Simulation summary

Compound	Space group	Case	Functional	Remark	Result	lab value
Rb2Ag2SiS4	Fddd, No. 70	-	r²SCAN+rVV10	-	computed VBM–CBM gap 2.83 eV	-
WAsOF7	P-1	-	r²SCAN+D4	-	magnetic moment 0.00 μB/atom	-
Ti4Sb3	I-43d	-	PBE	-	atomic volume 19.8 Å^3/atom	-
GaTeCl	Pnnm, No. 58	nanosheet, 1 layer	SevenNet-l3i5+D3(BJ) (machine-learned potential)	-	energy of cleavage 0.23 J/m²	-
MgBeSi2N4	Pc	-	an optimally tuned hybrid	-	computed VBM–CBM gap 7.20 eV	-
Pt3HgGa2	P6/mmm, No. 191	-	r²SCAN	-	atomic volume 18.3 Å^3/atom	-
KFe2F7	Cmc21, No. 36	-	r²SCAN+U	-	mass density 3.21 g/cm3; formation energy ΔEcp relative to the most competing phases 20 meV/atom	-
TiGeSi	Cmcm	-	r²SCAN with the coupling to phonons	-	r2SCAN Sommerfeld coefficient 1.96 mJ/(mol K²)	-
U2CN2	P-3m1, No. 164	-	r²SCAN	-	computed VBM–CBM gap 0.00 eV	-
layered LiCoO2	-	+0.75% biaxial strain in the (0001) plane	RPBE	-	lowest Γ-point phonon frequency excluding acoustic modes (imaginary reported as negative) 199.3 cm⁻¹	-
Na2ZnCl4	I-42m, No. 121	-	r²SCAN	-	mass density 2.38 g/cm3	-
ordered Al0.75Ga0.25P	P-43m, No. 215	neutral V(Al) center, 32-atom cell, from the pure elements	PBEsol	-	defect formation enthalpy ΔHf 5.11 eV	-
HoOI	P4/nmm, No. 129	-	r²SCAN	-	optical dielectric constant 4.42	-
Zr2Ni2InSb	P-4m2, No. 115	-	r²SCAN+rVV10	-	magnetic moment 0.00 μB/atom	-
Ti2CGe MAX phase	-	-0.75% uniaxial strain along [0001]	PBEsol	-	ρph(300 K) in the ab plane 14.94 μΩ cm; c-axis ρe-ph at room temperature 19.09 μΩ cm; electron-phonon coupling strength λ 0.326; electronic mean free path at room temperature 8.706 nm	unstrained Ti2CGe (211 MAX phase, P63/mmc): resistivity = 30 μΩ cm (300 K)
TiMo5	P4/mmm	-2% uniaxial strain along [100]	PBE	doubtful: the k-mesh, or the interpolation on it, may be too coarse	electronic density of states near the Fermi level (within about 0.2 eV) 0.547 states/eV per atom	-
Ti2Cd	I4/mmm	+1.6% biaxial strain in the (001) plane	PBEsol	-	in-plane ρλ product 14.75 10⁻¹⁶ Ω m²; ρλ along the c-axis 21.99 10⁻¹⁶ Ω m²; E_strain 4.270 meV/atom; mean in-plane normal stress in the tension-positive convention 2.219 GPa	-
InAu2Sb	P-6m2	-	r²SCAN	-	electronic density of states near the Fermi level (within about 0.2 eV) 0.324 states/eV per atom; mean Fermi speed 9.660 10⁵ m/s; direction-averaged Drude plasma frequency 6.322 eV; unscreened plasma energy in the basal plane 6.609 eV; c-axis Drude plasma frequency 5.704 eV; direction-averaged ρλ 13.23 10⁻¹⁶ Ω m²	-
PbSb2S4	R-3m, No. 166	-	HSE06	-	magnetic moment 0.00 μB/atom	-
TiMo3	Cmmm, No. 65	-	PBE	-	bulk modulus B 213 GPa	-
MgCd2ZnO4	P3m1	-	LDA	doubtful: the gap is so narrow that the bands may be crossed or inverted	computed lowest direct band-gap energy E_dir 0.092 eV	-
Sr3SnTe4	Pm-3m	-	PBEsol	-	reciprocal of the direction-averaged inverse hole effective mass 0.087 mₑ; G_Hill 20.87 GPa; E_Hill 52.77 GPa; highest phonon frequency at q = 0 for the cell used in the calculation 137.4 cm⁻¹; Poisson's ratio (Hill) 0.264; longitudinal wave speed cL in a polycrystal 3.516 km/s	-
Cs2WO4	C2/m, No. 12	-	r²SCAN+rVV10	-	mass density 5.43 g/cm3; formation energy ΔEcp relative to the most competing phases -125 meV/atom; E_coh per atom 5.45 eV atom⁻¹	-
PbI2	P63/mmc, No. 194	-	HSE06+D3	-	formation energy from the elements -0.59 eV atom⁻¹	PbI2 (CdI2 type, P-3m1): formation enthalpy = -41.85 kcal/mol (298 K)
RbLi2Sb	Fm-3m, No. 225	-	r²SCAN	-	mass density 3.61 g/cm3; E_coh per atom 2.15 eV atom⁻¹	-
Li2FeInO4	Pm, No. 6	-	r²SCAN	-	mass density 4.37 g/cm3; E_coh per atom 4.57 eV atom⁻¹	-
VSSe	P63mc, No. 186	nanosheet, 3 layers	LDA	-	energy of cleavage 0.40 J/m²	-
AlSiCN	R3m, No. 160	-	r²SCAN	-	mass density 3.24 g/cm3; formation energy ΔEcp relative to the most competing phases 35 meV/atom; E_coh per atom 6.10 eV atom⁻¹	-
zinc-blende BP	F-43m	at 8 GPa	PBEsol	-	average electron effective mass 0.31 mₑ	BP (zincblende, F-43m) at ambient pressure: electron mass = 0.67 m_e (300 K)
NbO2I	P21/m, No. 11	-	r²SCAN, of the electrons alone	-	index of refraction 2.518; birefringence magnitude 0.267	-
CoMnF6	R-3, No. 148	-	PBE	-	maximum local moment m_max 2.65 μB; saturation magnetic polarisation Js 0.00 T; energy change from FM to the most stable non-FM ordering -28 meV per magnetic atom	-
Ti3Nb3HgIn	P4mm	-	r²SCAN	-	mass density 8.37 g/cm3; formation energy ΔEcp relative to the most competing phases 8 meV/atom; N(EF) 0.81 per eV per atom	-